Task: estimate the r2SCAN+rVV10 shifted to the HSE06 gap result for C$_{8}$H$_{5}$Br$_{3}$FNO (P$\bar{1}$, triclinic).
Answer: n$_{∞}$ 1.85, optical dielectric constant 3.42, index of refraction n for 589 nm light 1.90, long-wavelength refractive-index anisotropy 0.225, refractive-index anisotropy at 589 nm 0.254 and Abbe number 20

Task: estimate the r²SCAN result for Ni$_{9}$BaAs$_{5}$ (P6$_{3}$/mmc, hexagonal) (remark: metallic, and in good metals electrons carry most of the heat).
Answer: bulk/shear modulus ratio 2.43, v$_{l}$ 5.33 km/s, sound velocity v$_{T}$ (shear mode) 2.75 km/s, mean sound velocity v$_{m}$ 3.08 km/s, Θ$_{D}$ 376 K and theoretical minimum κ$_{L}$ 1.0 W m⁻¹ K⁻¹